DFT results

Compound & Symmetry & System & Theory & Remark & E_f [eV/atom] & expt. \\
\hline
vanadium hafnium niobium carbide VHf2NbC4 & Pmmm, #47 & - & mBEEF & doubtful: it includes the strain energy of another functional's geometry & -0.71 & - \\
La-Au-Ga compound LaAuGa6 & P4/mmm, #123 & - & r²SCAN & - & -0.47 & - \\
Au-In-Bi compound Au3InBi2 & Cmcm, #63 & - & PET-OMat-S (machine-learned potential) & - & -0.11 & - \\
strontium platinum tin germanide SrPt2SnGe & P4/nmm, #129 & - & r2SCAN+SOC & - & -0.83 & - \\
Rb2AlGaSiGe & Cm & - & r²SCAN & - & -0.18 & - \\
ThAl3 & P63/mmc & - & GGA-PBEsol & - & -0.38 & formation enthalpy = -26.7 kcal/mol (298 K) \\
(Ti0.238Zr0.762)2Cu & I4/mmm, #139 & random solid solution & r²SCAN & - & -0.10 & - \\
TiMo2Cu & F-43m & - & DFT-LDA & - & 0.05 & - \\
barium cobalt tin nitride BaCo2SnN2 & P21/c, #14 & - & r²SCAN & - & -0.34 & - \\
Hf-Zr-Rh compound Hf5ZrRh4 & P4/mmm, #123 & - & GGA-PBEsol & - & -0.70 & - \\
B4PAs2Sb & Pmm2, #25 & - & GGA-PBEsol & - & 0.04 & - \\
SrTeO3 & R-3, #148 & - & r²SCAN & - & -2.08 & - \\